DFT results

formula; space group; functional; result
lead(II) titanate (PbTiO3); Imma; r²SCAN; "volume of the unit cell 263.6 Å³; number of atoms in the cell 20"
YCu6Al5; Fddd; r²SCAN; "unit-cell volume 1368 Å³; number of atoms in the cell 96"
Na2SrMnBr6; R3; r²SCAN+U+rVV10; "cell volume V (hexagonal axes, 30 atoms) 895.8 Å³; volume per atom 29.86 Å³"
NbV2O6; P2_1/c; r²SCAN+U; cell volume V (Z = 4) 385.2 Å³
ScGaN2; P4/mmm; GGA-PBE; unit cell volume (4 atoms) 43.16 Å³
coesite (silicon(IV) oxide); -; GGA-PBEsol; "conventional cell volume 555.6 Å³; number of formula units Z 16"
InGa3Te10; Cm; rev-vdW-DF2; "cell volume V 921.1 Å³; number of formula units Z 2"
lithium metatantalate (LiTaO3); Cmmm; AM05; "cell volume V 254.8 Å³; number of formula units Z 4; volume per atom 12.74 Å³"
LiCaPtIn; Cmc2_1; r²SCAN; "cell volume V (Z = 4) 348.0 Å³; volume per atom 21.75 Å³"
Ba3MgTe4; Pnma; r²SCAN; "unit cell volume 1321 Å³; number of formula units Z 4; volume per atom 41.29 Å³"
Cd3SSeTe; Cm; Stillinger-Weber (force field); "cell volume (12 atoms) 343.3 Å³; volume per atom 28.61 Å³"
Ca2IrH5; I4mm; GGA-PBEsol; "cell volume V 183.0 Å³; number of formula units Z 2; volume per atom 11.44 Å³"
AuSn; P2/m; GGA-PBEsol; unit cell volume (2 atoms) 42.20 Å³
RuAuZn2; Fm-3m; PET-MAD-S 1.6 (machine-learned potential); "volume of the unit cell 225.5 Å³; number of formula units Z 4"
L21 Cu2CoSn; -; GGA-PBEsol; "volume of the unit cell (Z = 4) 213.0 Å³; volume per atom 13.31 Å³"
Fr2Li2GeO4; P-1; r²SCAN; "unit cell volume (Z = 2) 317.9 Å³; volume per atom 17.66 Å³"
aurous iodide (AuI); P4_2/ncm; MACE-MPA-0+D3(BJ) (machine-learned potential); "volume of the conventional unit cell 252.9 Å³; number of atoms in the cell 8"
Ti6Cd2Cu; Fmmm; HISS; conventional cell volume (36 atoms) 621.9 Å³
GeNb3C3Sn; Pmm2; r²SCAN+rVV10; cell volume V (8 atoms) 134.3 Å³
tricopper germanide (Cu3Ge); Pm-3m; DFT-LDA; cell volume V (4 atoms) 47.72 Å³
MoMn2Al8; C2/m; GGA-PBE; unit cell volume (22 atoms) 315.3 Å³
InGa5N6; P3m1; PET-OMat-S+D3(BJ) (machine-learned potential); volume of the unit cell (12 atoms) 146.2 Å³
Sc3AsTe3; P2_1/m; HSE; conventional cell volume (14 atoms) 377.3 Å³
Ga2GeS; I-42d; r²SCAN; "unit cell volume (Z = 4) 353.0 Å³; volume per atom 22.06 Å³"
C15 TiCo2; -; GGA-PBEsol; "unit cell volume (24 atoms) 280.3 Å³; volume per atom 11.68 Å³"
Y-211 (BaY2CuO5); Pnma; BLYP; unit cell volume (Z = 4) 525.2 Å³
CaIrIn5; P4/mmm; r²SCAN; volume of the conventional unit cell (Z = 1) 163.4 Å³
CsMg2Cd2As3; P4mm; PET-MAD-S 1.6+D3(BJ) (machine-learned potential); "cell volume (8 atoms) 213.7 Å³; volume per atom 26.71 Å³"
In4Ga2ScAlO12; P1; MACE-MPA-0 (machine-learned potential); "unit-cell volume 252.7 Å³; number of atoms in the cell 20; volume per atom 12.63 Å³"
CuGeO2; P4/nmm; GGA-PBE; "volume of the conventional unit cell 116.9 Å³; number of atoms in the cell 8; volume per atom 14.62 Å³"
Pt2Sn2SeS; P2_1; r²SCAN; "cell volume 243.1 Å³; number of formula units Z 2"
Ni3Pt2Sn4; P3m1; r²SCAN; unit cell volume (9 atoms) 157.0 Å³